Simulation summary

SrTiN2(001) covered by CuAlTe2(001) was studied in r2SCAN+rVV10, where its shortest distance across the interface equals 2.39 Å.
Within r2SCAN+rVV10, tetragonal GeO2(100) covered by TiAl3(001) is found to have a shortest distance across the interface of 1.77 Å and an interface dipole barrier of -1.37 eV.
Zn2V2O7(111) covered by Na(110) was studied in r2SCAN+rVV10, where its shortest distance across the interface equals 2.20 Å and its interface dipole barrier equals -2.74 eV.
Within r2SCAN+rVV10, Sc2S3(001) covered by Ta3B2(100) is found to have a shortest distance across the interface of 2.33 Å and an interface dipole barrier of -0.59 eV.
Within r2SCAN+rVV10, BAs(100) covered by YSb(100), coincidence cell 2 is found to have a shortest distance across the interface of 2.59 Å.
Within r2SCAN+rVV10, I4/mcm Hf2Si(001) on F-43m AlP(110) is found to have a shortest distance across the interface of 2.52 Å and an interface dipole barrier of -0.52 eV.
Within r2SCAN+rVV10, HfGeO4(112) covered by NbSe2(0001) is found to have a shortest distance across the interface of 2.88 Å and an interface dipole barrier of -0.70 eV.
InGaO3(11-20) covered by MgGeP2(001), coincidence cell 2 was studied in r2SCAN+rVV10, where its shortest distance across the interface equals 1.93 Å.
Within r2SCAN+rVV10, Pnma NiSi(111) on P63/mmc MoTe2(0001) is found to have a shortest distance across the interface of 2.40 Å and an interface dipole barrier of 0.23 eV.
Within r2SCAN+rVV10, GeSb2Te4(0001) covered by ZrB12(100) is found to have a shortest distance across the interface of 2.28 Å and an interface dipole barrier of -0.38 eV.
SnNb2O6(100) covered by Ta2GaC(0001) was studied in r2SCAN+rVV10, where its shortest distance across the interface equals 2.15 Å and its interface dipole barrier equals 1.60 eV.
trigonal La2O3(0001) covered by Au(111) was studied in r2SCAN+rVV10, where its shortest distance across the interface equals 2.40 Å and its interface dipole barrier equals 1.17 eV.
MgSiAs2(001) covered by Ge(100), coincidence cell 2 was studied in r2SCAN+rVV10, where its minimum film–substrate interatomic distance equals 2.50 Å.
InN(10-10) covered by Ta(110) was studied in r2SCAN+rVV10, where its shortest distance across the interface equals 1.96 Å and its interface dipole barrier equals 0.358 eV.
I41md TaAs(001) on R-3c Ni3C(10-14) was studied in r2SCAN+rVV10, where its shortest distance across the interface equals 2.17 Å.
Within r2SCAN+rVV10, Ge(111) covered by Mo3Ga(111) is found to have a shortest distance across the interface of 2.47 Å and an interface dipole barrier of -0.912 eV.
Within r2SCAN+rVV10, P42/mnm MoO2(101) on P3121 GeO2(10-10) is found to have a shortest distance across the interface of 1.75 Å and an interface dipole barrier of -0.598 eV.
Ca2Si(001) covered by Mg(10-11) was studied in r2SCAN+rVV10, where its shortest distance across the interface equals 2.81 Å and its interface dipole barrier equals 1.49 eV.
Within r2SCAN+rVV10, InGaSb2(001) [zincblende (100)] covered by CuSe2(101) is found to have a shortest distance across the interface of 2.83 Å and an interface dipole barrier of 0.87 eV.
Ti3Se4(10-10) covered by CuAl(11-2) was studied in r2SCAN+rVV10, where its shortest distance across the interface equals 2.41 Å.
Al2Ge2O7(11-1) covered by Au(111) was studied in r2SCAN+rVV10, where its shortest distance across the interface equals 2.51 Å and its interface dipole barrier equals 0.04 eV.
Within r2SCAN+rVV10, Pmmn Cu3Sn(001) on I41md NbP(001) is found to have a shortest distance across the interface of 2.52 Å.
P63/mmc NiSb(10-10) on F-43m AlP(100) was studied in r2SCAN+rVV10, where its shortest distance across the interface equals 2.20 Å and its interface dipole barrier equals -0.782 eV.
Bi2O2Te(112) covered by NbIr(101) was studied in r2SCAN+rVV10, where its shortest distance across the interface equals 1.92 Å.